| crystal | space group | theory | result |
|---|---|---|---|
| Mo₃ReO₁₂ | Pc | r2SCAN+U | unit cell volume 432.0 Å³; number of formula units Z 2 |
| NiPd₂Cd₄ | I4/mmm | DFT (PBEsol) | conventional cell volume (14 atoms) 231.9 Å³; volume per atom 16.57 Å³ |
| HfZrGe2O8 | Pmmm | PET-OMAD-S+D3(BJ) (machine-learned potential) | cell volume V 131.8 Å³; number of formula units Z 1; volume per atom 10.99 Å³ |
| CaAgSb | P6₃mc | DFT (PBEsol) | conventional cell volume (6 atoms) 144.2 Å³ |
| PdAg | Pm3̄m | r2SCAN meta-GGA | cell volume V (Z = 1) 32.39 Å³; volume per atom 16.19 Å³ |
| YScN₂ | P4/mmm | RPBE | unit cell volume 54.07 Å³; number of formula units Z 1 |
| AuPdAgIn | Pmmm | optB88-vdW | cell volume (4 atoms) 71.62 Å³ |
| CdLaY | Cmcm | r2SCAN meta-GGA | conventional cell volume (Z = 4) 362.7 Å³; volume per atom 30.23 Å³ |
| ordered Ta₀.₅Nb₀.₅Sb | Cm | PET-OMat-S (machine-learned potential) | volume of the conventional unit cell 344.9 Å³; number of atoms in the cell 16; volume per atom 21.55 Å³ |
| Mg3(BO3)F3 | P63/m | r2SCAN+rVV10 | conventional cell volume 205.8 Å³; number of atoms in the cell 20; volume per atom 10.29 Å³ |
| CF₅NS₂ | P1̄ | r2SCAN+D3(BJ) | unit cell volume 257.0 Å³; number of formula units Z 2 |
| CsCr₃O₈ | P3̄m1 | HSE06 hybrid DFT | volume of the unit cell (12 atoms) 209.0 Å³ |
| Ga₇P₆Sb | R3m | HSE06 hybrid DFT | unit cell volume (hexagonal axes) 903.3 Å³; number of atoms in the cell 42 |
| ZrF₄ | I4̄2m | r2SCAN meta-GGA | unit-cell volume (Z = 2) 110.6 Å³ |
| Ca4Ag2ZnIn | R-3m | r2SCAN meta-GGA | cell volume (hexagonal axes, 24 atoms) 617.5 Å³ |
| Pb₂SnSe₂Te | Immm | HSE12s | conventional cell volume 362.3 Å³; number of atoms in the cell 12; volume per atom 30.19 Å³ |
| YPd₄Cu₂Al | R3̄m | PET-OMAD-S (machine-learned potential) | unit cell volume (hexagonal axes, 24 atoms) 360.1 Å³; volume per atom 15.01 Å³ |
| Y₃CuAg₂Ga₃ | P6̄2m | r2SCAN meta-GGA | conventional cell volume 181.5 Å³; number of formula units Z 1; volume per atom 20.17 Å³ |
| B₇P₃As₂Sb₂ | R3m | PET-OMat-S (machine-learned potential) | unit cell volume (hexagonal axes, 42 atoms) 598.3 Å³ |
| HfTa₂V₃C₆ | P4mm | DFT (PBEsol) | unit cell volume 122.2 Å³; number of formula units Z 1 |
| Y₆PbGe₃Si₄ | P1 | MACE-MPA-0 (machine-learned potential) | cell volume V (Z = 1) 315.2 Å³ |
| Cu₃Se₈ | R3̄ | r2SCAN meta-GGA | unit cell volume (hexagonal axes) 680.1 Å³; number of atoms in the cell 33 |
| ordered CdTe₀.₂₅S₀.₇₅ | I4̄2m | r2SCAN+rVV10 | unit cell volume 434.6 Å³; number of atoms in the cell 16; volume per atom 27.16 Å³ |
| BaPbO₂S | P4/mmm | PET-OMat-S (machine-learned potential) | unit-cell volume 103.3 Å³; number of atoms in the cell 5 |